crystal; space group; case; experiment; functional; result
NiMnF6; R-3, No. 148; transition: Curie; Curie-Weiss temperature = 44 K (LiSbF6 type); r2SCAN+U fit to orders; "θCW (fit to energies of magnetic configurations) 60 K; spin-wave bandwidth (total-energy mapping method) 27 meV; Dsw (energy-mapping method) 26 meV Å²"
NaMnSb; P4/nmm, No. 129; transition: Néel; -; r2SCAN+rVV10 fit to orders; "θCW (fit to energies of magnetic configurations) -1678 K; spin-wave bandwidth (total-energy mapping method) 127 meV; spin-wave velocity (total-energy mapping) 27.0 km/s"
Cs3Mo2Cl9; P-3m1, No. 164; transition: Néel; -; r2SCAN+U+rVV10 fit to orders; "θCW (fit to energies of magnetic configurations) -119 K; spin-wave bandwidth (total-energy mapping method) 17 meV; spin-wave velocity (total-energy mapping) 7.8 km/s"
FeCl2; C2/m; transition: Néel; FeCl2 (R-3m): Curie-Weiss temperature = 20.4 K (magnetic susceptibility); r2SCAN+U fit to orders; θCW (fit to energies of magnetic configurations) 16 K
hetaerolite (ZnMn2O4); -; transition: Néel; Curie-Weiss temperature = -420 K; r2SCAN+U fit to orders; θCW (fit to energies of magnetic configurations) -186 K
Co3MnO4; Pmn21; transition: Curie; -; r2SCAN+U fit to orders; θCW (fit to energies of magnetic configurations) -561 K
NaMn2AsSe; I4mm, No. 107; transition: Néel; -; r2SCAN fit to orders; θCW (fit to energies of magnetic configurations) -2426 K